DFT (r2SCAN) gives PdK$_2$O$_3$ (space group P6$_3$/mcm, No. 193) an in-plane electron effective mass m*$_{ab}$ of 7.0 m_0 and an electron effective mass m$_e$* along the c direction of 1.4 m_0. DFT (r2SCAN) gives Y3Mg3RhCu2 (space group P-62m) a Rh-site V$_{zz}$ of 1.99 ×10²¹ V/m², an EFG asymmetry parameter η at the Rh site of 0.00, a Cu-site V$_{zz}$ of 1.07 ×10²¹ V/m², an EFG asymmetry parameter η at the Cu site of 0.00, a magnitude of C$_Q$(Cu) of 5.70 MHz and a maximum copper nuclear quadrupole resonance (NQR) frequency of 2.85 MHz.